Computed values

Calculations on Bi2In2Sr in P63/mmc with r2SCAN+rVV10 yield a bulk modulus of 37 GPa.

With HSE06 hybrid DFT, we obtain for substitutional zirconium on the yttrium site (site 1 of 2) in In5LaY4 in P4/mmm (site fraction 1/16) (remark: doubtful: it includes the strain energy of another functional's geometry) a substitution energy of 1.00 eV.

Calculations on Mn2O8Sn3 in C2/m with r2SCAN+U yield an elastic constant (C11) of 165 GPa, an elastic constant (C12) of 67.1 GPa, an elastic constant (C13) of 95.8 GPa, an elastic constant (C22) of 286 GPa, an elastic constant (C23) of 101 GPa and an elastic constant (C33) of 238 GPa.

With r2SCAN meta-GGA, we obtain for In2La3Zn3 in Cmcm a field gradient Vzz (In) of 4.35 ×10²¹ V/m², a field gradient's asymmetry (In) of 0.44, a quadrupole coupling size (In) of 81.2 MHz and a highest NQR line (In) of 13.3 MHz.